First-principles data

We ran DFT (r2SCAN) on Ti3Pd5 on ZnTe(110) and found that its interface energy is 0.45 J m⁻².